DFT-r2SCAN run on LiPdCu4 (P4/mmm, #123) finished: volume of the unit cell (12 atoms) = 144.6 Å³, volume per atom = 12.05 Å³
DFT-PBEsol run on CoRuCu2Al8 (I4/mmm) finished: volume of the unit cell (24 atoms) = 378.3 Å³
DFT-PBEsol run on SrIn5 (P6/mmm) finished: volume of the unit cell = 160.0 Å³, number of atoms in the cell = 6
DFT-r2SCAN run on tantalum monosulfide (P63/mmc, #194) finished: volume of the unit cell (4 atoms) = 61.17 Å³
DFT-r2SCAN run on Li2EuGeO4 (I-42m, #121) finished: volume of the unit cell = 186.4 Å³, number of formula units Z = 2
r2SCAN+rVV10 run on La5Si3Br (P63/mcm, #193) finished: volume of the unit cell (Z = 2) = 502.6 Å³, volume per atom = 27.92 Å³
r2SCAN+D3(BJ)+SOC run on IrRhZnSi (F-43m, #216) finished: volume of the unit cell (16 atoms) = 204.4 Å³
DFT-PBEsol run on Sr2SnRuO6 (I4/m, #87) finished: volume of the unit cell (20 atoms) = 252.2 Å³
DFT-PBE run on V2AlC MAX phase (P63/mmc) finished: volume of the unit cell = 96.00 Å³, number of formula units Z = 2
r2SCAN+U run on Cs3Co4O8 (P2) finished: volume of the unit cell = 283.2 Å³, number of atoms in the cell = 15, volume per atom = 18.88 Å³
PET-OMAD-S (machine-learned potential) run on Ge2Sn2STe3 (Pmmm) finished: volume of the unit cell = 213.2 Å³, number of atoms in the cell = 8, volume per atom = 26.65 Å³
SevenNet-l3i5 (machine-learned potential) run on NbZn2 (Fd-3m, #227) finished: volume of the unit cell (Z = 8) = 363.5 Å³